Within r2SCAN meta-GGA, Co2FeMn (space group Imm2) is found to have a Mn-3d N(EF) per eV per Mn atom of 0.33, a Fe-3d N(EF) per eV per Fe atom of 0.37 and a Co-3d N(EF) per eV per Co atom of 0.28.
Pt9RhCr2 (space group P4/mmm) was studied in r2SCAN meta-GGA, where its Cr-3d N(EF) per eV per Cr atom equals 1.35, its Rh-4d N(EF) per eV per Rh atom equals 1.41 and its Pt-5d N(EF) per eV per Pt atom equals 1.16.
Within r2SCAN meta-GGA, In4AuRhSr2 (space group Amm2) is found to have a Sr-4d N(EF) per eV per Sr atom of 0.35, a Rh-4d N(EF) per eV per Rh atom of 0.47, an Au-5d N(EF) per eV per Au atom of 0.063, an In-5s N(EF) per eV per In atom of 0.054 and an In-5p N(EF) per eV per In atom of 0.42.
RhY3Si2 (space group Pnma) was studied in r2SCAN meta-GGA, where its Y-4d N(EF) per eV per Y atom equals 0.49, its Rh-4d N(EF) per eV per Rh atom equals 0.41 and its Si-3p N(EF) per eV per Si atom equals 0.34.
Within r2SCAN meta-GGA, CoMg2Sc (space group P4mm) is found to have a Sc-3d N(EF) per eV per Sc atom of 0.52 and a Co-3d N(EF) per eV per Co atom of 0.29.
Cu6MgGe2 (space group P4/mmm) was studied in r2SCAN meta-GGA, where its Cu-3d N(EF) per eV per Cu atom equals 0.10, its Ge-4s N(EF) per eV per Ge atom equals 0.063 and its Ge-4p N(EF) per eV per Ge atom equals 0.43.
InPdMg2 (space group P6_3/mmc) was studied in r2SCAN meta-GGA, where its Pd-4d N(EF) per eV per Pd atom equals 0.13, its In-5s N(EF) per eV per In atom equals 0.055 and its In-5p N(EF) per eV per In atom equals 0.70.
Fe2CuGa (space group I4/mmm) was studied in r2SCAN meta-GGA, where its Fe-3d N(EF) per eV per Fe atom equals 0.44, its Cu-3d N(EF) per eV per Cu atom equals 0.087, its Ga-4s N(EF) per eV per Ga atom equals 0.038 and its Ga-4p N(EF) per eV per Ga atom equals 0.23.
Al8Mn4Eu (space group I4/mmm) was studied in r2SCAN meta-GGA, where its Eu-5d N(EF) per eV per Eu atom equals 0.36, its Eu-4f N(EF) per eV per Eu atom equals 0.97, its Mn-3d N(EF) per eV per Mn atom equals 0.75 and its Al-3p N(EF) per eV per Al atom equals 0.19.
Within r2SCAN meta-GGA, InAg4 (space group I4/m) is found to have an Ag-4d N(EF) per eV per Ag atom of 0.044, an In-5s N(EF) per eV per In atom of 0.11 and an In-5p N(EF) per eV per In atom of 0.52.
Cd4Ca (space group Immm) was studied in r2SCAN meta-GGA, where its Ca-3d N(EF) per eV per Ca atom equals 0.53 and its Cd-4d N(EF) per eV per Cd atom equals 0.004.
Within r2SCAN meta-GGA, Y3Ag (space group Pnma) is found to have an Y-4d N(EF) per eV per Y atom of 0.65 and an Ag-4d N(EF) per eV per Ag atom of 0.039.